DFT results

At the r²SCAN level, Li2CuUS4 in P2/m shows a ΔEf of -1.3 eV/atom.
At the r2SCAN+rVV10 level, Cs3Hg2CdBr9 in P-3m1, No. 164 shows a ΔEf of -1.3 eV/atom.
According to r2SCAN+D3(BJ), Bi7SbS12 in Pm, No. 6 has a ΔEf of -0.5 eV/atom.
At the GGA-PBEsol level, Sr2AgZn in P4/mmm shows a ΔEf of -0.2 eV/atom.
According to r²SCAN, Ba2ZnV2O8 in P21/c has a ΔEf of -2.8 eV/atom.
According to SCAN, Be2Sn2BiSb3 in C2, No. 5 (remark: doubtful: it includes the strain energy of another functional's geometry) has a ΔEf of 0.0 eV/atom.
According to r²SCAN, TlAgBe2Cl6 in C2/c has a ΔEf of -1.4 eV/atom.
According to r²SCAN, ScZrPdPt in F-43m, No. 216 has a ΔEf of -1.0 eV/atom.
At the r2SCAN+rVV10 level, NiSnTe3 in R-3, No. 148 shows a ΔEf of -0.1 eV/atom.
At the r²SCAN level, Sc5TiAs6 in C2/m, No. 12 shows a ΔEf of -1.5 eV/atom.
According to HSE, Pt2SnO6 in P21/c, No. 14 has a ΔEf of -0.9 eV/atom.
At the r²SCAN level, Sr13Pt2 in P-1 shows a ΔEf of -0.3 eV/atom.
According to r²SCAN, RbSF5 in Pnma has a ΔEf of -2.1 eV/atom.
According to r²SCAN, CrMnIrGe in F-43m has a ΔEf of -0.3 eV/atom.
At the r²SCAN level, ThB4 in P4/mbm shows a ΔEf of -0.7 eV/atom. Experimentally, it has a formation enthalpy of -217.6 kJ/mol (tetragonal, 298 K).
According to r2SCAN+U+rVV10, Mg2FeI6 in C2/m, No. 12 has a ΔEf of -1.0 eV/atom.
At the PET-OMat-S (machine-learned potential) level, ScSi2 in Cmcm, No. 63 shows a ΔEf of -0.5 eV/atom.
According to HSEsol, corundum-type In2S3 has a ΔEf of -0.7 eV/atom. In the lab, In2S3 (I41/amd) shows a formation enthalpy of -82.8 kcal/mol (Knudsen mass spectrometry).
According to r²SCAN, Y3MnPt12 in P4/mmm, No. 123 has a ΔEf of -0.9 eV/atom.
At the HSE level, HfTaZn in Fmmm, No. 69 shows a ΔEf of 0.0 eV/atom.
At the BLYP level, YInO3 in P63cm, No. 185 shows a ΔEf of -2.7 eV/atom.
According to HSE, Sr7Mo4O19 in C2/m has a ΔEf of -2.6 eV/atom.
At the r2SCAN+rVV10 level, PbAc2I2 in R-3m, No. 166 shows a ΔEf of -1.4 eV/atom.
At the r²SCAN level, Na2MoTe4O12 in C2/c, No. 15 shows a ΔEf of -1.5 eV/atom.
According to r²SCAN, YAuGa2 in Cmcm, No. 63 has a ΔEf of -0.7 eV/atom.
According to HSE, NaTaF6 in Fm-3m, No. 225 has a ΔEf of -3.4 eV/atom.
According to r²SCAN, La2Ni2Au in Cmmm, No. 65 has a ΔEf of -0.5 eV/atom.
At the rev-vdW-DF2 level, YAlC in Cmcm, No. 63 shows a ΔEf of -0.5 eV/atom.
At the vdW-DF-C09 level, CsBiTe2 in R3m, No. 160 (remark: doubtful: it includes the strain energy of another functional's geometry) shows a ΔEf of -0.7 eV/atom.
At the HSE level, Cu2CdSiSeTe3 in Cm shows a ΔEf of -0.4 eV/atom.
According to r²SCAN, a chemically disordered alloy of Zr0.925Si0.075O2 in P21/c, No. 14 has a ΔEf of -3.6 eV/atom.
According to r2SCAN+rVV10, KTlBi2 in P-3m1, No. 164 has a ΔEf of -0.2 eV/atom.